Calculated properties

| formula | symmetry | method | result |
|---|---|---|---|
| Nb2TiSnS8 | P-1 | HSE06+D3(BJ) | volume of the conventional unit cell 232.1 Å³; number of formula units Z 1 |
| CuH | P63mc | revTPSS | cell volume 31.16 Å³; number of formula units Z 2 |
| TiVNi2Si2Ge2 | Fmmm | DFT-PBEsol | unit cell volume (Z = 4) 410.1 Å³ |
| ErTaSi | P4/nmm | DFT-PBEsol | unit cell volume (Z = 2) 118.1 Å³ |
| AuSbF2 | P-1 | r2SCAN+rVV10 | conventional cell volume 837.1 Å³; number of atoms in the cell 48 |
| SrPbCdO2ICl | Cm | MS-B86bl | unit cell volume 366.5 Å³; number of atoms in the cell 14 |
| Rb2CdO2 | I4/mmm | DFT (LDA) | unit cell volume (Z = 2) 222.0 Å³ |
| MgCd2SSe2 | Imm2 | HISS+SOC | cell volume 317.0 Å³; number of atoms in the cell 12; volume per atom 26.42 Å³ |
| FeRhPtAl | Pmmm | optB88-vdW | cell volume V 56.81 Å³; number of formula units Z 1 |
| NiAuSn2 | P-3m1 | MACE-MPA-0 (machine-learned potential) | volume of the unit cell 81.51 Å³; number of atoms in the cell 4; volume per atom 20.38 Å³ |
| chalcopyrite CdSiAs2 | I-42d | DFT-PBE | cell volume (Z = 4) 395.4 Å³ |
| NiCoIr2O6 | I41/amd | r2SCAN+U | unit cell volume 928.8 Å³; number of atoms in the cell 80 |
| NaRuPb2O6 | R3 | DFT-PBEsol | unit-cell volume (hexagonal axes, 30 atoms) 404.7 Å³ |
| In4PAsSb2 | Amm2 | DFT-r2SCAN | cell volume 496.5 Å³; number of formula units Z 2 |
| hydroxyl topaz (Al2SiO4(OH)2) | Pnma | vdW-DF-cx | cell volume 359.9 Å³; number of formula units Z 4 |
| V2B5 | R-3m | DFT-r2SCAN | unit-cell volume (hexagonal axes, Z = 6) 327.6 Å³ |